Calculated properties

Within r2SCAN meta-GGA, hexagonal Be5Zr (P6/mmm, #191) is found to have a crystal density of 3.63 g cm⁻³, an energy relative to the most stable decomposition products of -24 meV per atom, an E_coh per atom of 4.38 eV/atom and a Fermi-level density of states of 0.27 per eV per atom. When it is measured, the density is 3.598 g/cm³ (X-ray density).

Within r2SCAN+U, NaV2O3 (P1) is found to have a crystal density of 4.59 g cm⁻³.

Within r2SCAN+rVV10, hexagonal OsTh (P63/mmc, #194) is found to have a crystal density of 14.74 g cm⁻³, an E_coh per atom of 7.30 eV/atom and a Fermi-level density of states of 0.482 per eV per atom.

Within r2SCAN+rVV10, orthorhombic SeIBr2 (Imm2, #44) is found to have a crystal density of 4.59 g cm⁻³, an energy relative to the most stable decomposition products of 102 meV per atom, an E_coh per atom of 1.78 eV/atom and a Fermi-level density of states of 0.14 per eV per atom.

cubic PbTh3C (Pm-3m, #221) was studied in DFT (PBEsol), where its crystal density equals 11.91 g cm⁻³ and its Fermi-level density of states equals 0.90 per eV per atom.

NbB2 (R-3m) was studied in r2SCAN meta-GGA, where its crystal density equals 6.56 g cm⁻³, its energy relative to the most stable decomposition products equals 32 meV per atom, its E_coh per atom equals 6.99 eV/atom and its Fermi-level density of states equals 0.22 per eV per atom. In experiments on NbB2 (hexagonal, P6/mmm), the density is 6.97 g/cm³ and the cohesive energy is 7.05 eV per atom (atomization energy from thermochemical data at 298 K).

Within r2SCAN meta-GGA, orthorhombic KClO4 is found to have a crystal density of 2.57 g cm⁻³, an energy relative to the most stable decomposition products of 28 meV per atom and an E_coh per atom of 2.99 eV/atom. Measurements on KClO4 (Pnma) find a density of 2.52 g/cm³ (orthorhombic).

Within r2SCAN+rVV10, PbI2 (Pca21) is found to have a crystal density of 6.35 g cm⁻³ and an E_coh per atom of 2.70 eV/atom. Experimentally, PbI2 (P-3m1) has a cohesive energy of 2.02 eV per atom (heats of formation). Experimentally, PbI2 (hexagonal, P-3m1) has a density of 6160 kg/m³ (298 K).

Within r2SCAN meta-GGA, SrCaZr2O6 (P21/m) is found to have a crystal density of 5.03 g cm⁻³, an energy relative to the most stable decomposition products of 11 meV per atom and an E_coh per atom of 6.81 eV/atom.

orthorhombic Pt5BaSb3 (Cmcm, #63) was studied in r2SCAN meta-GGA, where its crystal density equals 12.48 g cm⁻³, its energy relative to the most stable decomposition products equals 32 meV per atom, its E_coh per atom equals 4.84 eV/atom and its Fermi-level density of states equals 0.33 per eV per atom.

monoclinic As2O3 (Cc, #9) was studied in r2SCAN+rVV10, where its crystal density equals 4.14 g cm⁻³, its energy relative to the most stable decomposition products equals 8 meV per atom and its E_coh per atom equals 4.22 eV/atom. Measurements on As2O3 (cubic, Fd-3m) find a density of 3.86 g/cm³. Measurements on As2O3 (arsenolite, Fd-3m) find a cohesive energy of 4.1007 eV per atom (0 K).

Within DFT (PBE), orthorhombic Al2CoY (Cmcm, #63) is found to have a crystal density of 4.71 g cm⁻³, an energy relative to the most stable decomposition products of -23 meV per atom, an E_coh per atom of 4.56 eV/atom and a Fermi-level density of states of 0.82 per eV per atom.

Within DFT (PBE), Pb3BrF5 (Pmn21) is found to have a crystal density of 7.44 g cm⁻³, an energy relative to the most stable decomposition products of 37 meV per atom and an E_coh per atom of 3.88 eV/atom.

hexagonal Cd6CaLi3 (P6/mmm, #191) (ISPIN = 1) was studied in r2SCAN meta-GGA, where its crystal density equals 5.59 g cm⁻³, its E_coh per atom equals 1.53 eV/atom and its Fermi-level density of states equals 0.363 per eV per atom.

Within r2SCAN meta-GGA, tetragonal MoAg4O4 (P-4m2, #115) (ISPIN = 1) is found to have a crystal density of 6.33 g cm⁻³, an E_coh per atom of 4.13 eV/atom and a Fermi-level density of states of 0.035 per eV per atom.

Within r2SCAN+U+rVV10, monoclinic CoMoO6H6 (P21, #4) is found to have a crystal density of 3.86 g cm⁻³ and an energy relative to the most stable decomposition products of 4 meV per atom.

Sn2Ta2O7 (Cc) was studied in r2SCAN meta-GGA, where its crystal density equals 7.71 g cm⁻³ and its E_coh per atom equals 6.26 eV/atom. Experimentally, Sn2Ta2O7 (sukulaite, Fd-3m) has a density of 8.33 g/cm³ (synthetic).

Within r2SCAN+U, orthorhombic VCrMn2O8 (Immm, #71) is found to have a crystal density of 4.95 g cm⁻³ and an energy relative to the most stable decomposition products of 30 meV per atom.

tetragonal HgNbTi2C (P4/mmm, #123) was studied in DFT (PBE), where its crystal density equals 8.58 g cm⁻³, its energy relative to the most stable decomposition products equals 90 meV per atom, its E_coh per atom equals 5.50 eV/atom and its Fermi-level density of states equals 1.09 per eV per atom.

NaCrIBr2 (Pnma) was studied in r2SCAN+rVV10, where its crystal density equals 4.41 g cm⁻³, its energy relative to the most stable decomposition products equals 48 meV per atom and its E_coh per atom equals 3.01 eV/atom.

Within r2SCAN meta-GGA, rhombohedral MnTe2 (R-3m, #166) is found to have a crystal density of 6.12 g cm⁻³, an energy relative to the most stable decomposition products of 10 meV per atom, an E_coh per atom of 2.98 eV/atom and a Fermi-level density of states of 0.44 per eV per atom. Experimentally, MnTe2 (Pa-3) has a density of 6.15 g/cm³ (from lattice constant).

Within r2SCAN+rVV10, trigonal InGeTe (P-3m1, #164) is found to have a crystal density of 5.62 g cm⁻³, an energy relative to the most stable decomposition products of 37 meV per atom, an E_coh per atom of 3.33 eV/atom and a Fermi-level density of states of 0.01 per eV per atom.

Within r2SCAN+rVV10, tetragonal PdKBr4F (P4/mcc, #124) is found to have a crystal density of 4.24 g cm⁻³, an E_coh per atom of 2.65 eV/atom and a Fermi-level density of states of 0.69 per eV per atom.

Within r2SCAN meta-GGA, triclinic Zn4PdBa5 (P-1, #2) is found to have a crystal density of 5.09 g cm⁻³, an E_coh per atom of 2.28 eV/atom and a Fermi-level density of states of 0.80 per eV per atom.

monoclinic LiOH·H2O (C2/m, #12) was studied in r2SCAN+rVV10, where its crystal density equals 1.59 g cm⁻³, its energy relative to the most stable decomposition products equals -20 meV per atom and its E_coh per atom equals 3.78 eV/atom. As measured, LiOH·H2O (C2/m) has a density of 1.51 g/cm³ (293 K).

monoclinic NbS3 (P21/m, #11) (ISPIN = 1) was studied in r2SCAN+rVV10, where its crystal density equals 4.21 g cm⁻³, its E_coh per atom equals 4.92 eV/atom and its Fermi-level density of states equals 0.33 per eV per atom. Experimentally, NbS3 (distorted ZrSe3 type, P-1) has a density of 4.143 g/cm³.

Within r2SCAN+rVV10, orthorhombic NaSbS2 (Fdd2, #43) is found to have a crystal density of 3.76 g cm⁻³, an energy relative to the most stable decomposition products of 17 meV per atom and an E_coh per atom of 3.32 eV/atom. Measurements on NaSbS2 (β, NaCl type, high-temperature modification, Fm-3m) find a density of 3.6 g/cm³ (X-ray density).

Within r2SCAN+U, orthorhombic FeF4 (Fdd2, #43) is found to have a crystal density of 3.64 g cm⁻³ and an energy relative to the most stable decomposition products of 37 meV per atom.

Within r2SCAN meta-GGA, rhombohedral Ni16N3 (R-3m, #166) is found to have a crystal density of 8.47 g cm⁻³, an energy relative to the most stable decomposition products of 93 meV per atom, an E_coh per atom of 4.58 eV/atom and a Fermi-level density of states of 1.10 per eV per atom.

Within r2SCAN meta-GGA, Rh3Zn2Al2 (I4/mmm) is found to have a crystal density of 8.82 g cm⁻³, an energy relative to the most stable decomposition products of 22 meV per atom, an E_coh per atom of 4.63 eV/atom and a Fermi-level density of states of 0.14 per eV per atom.

monoclinic Li2SO4·H2O (P21, #4) was studied in r2SCAN+rVV10, where its crystal density equals 2.15 g cm⁻³, its energy relative to the most stable decomposition products equals -6 meV per atom and its E_coh per atom equals 4.30 eV/atom. When it is measured, the density is 2.06 g/cm³ (given as specific gravity).

cubic Rb8O3 (Pm-3m, #221) was studied in r2SCAN+rVV10, where its crystal density equals 3.57 g cm⁻³, its energy relative to the most stable decomposition products equals 127 meV per atom, its E_coh per atom equals 2.18 eV/atom and its Fermi-level density of states equals 0.06 per eV per atom.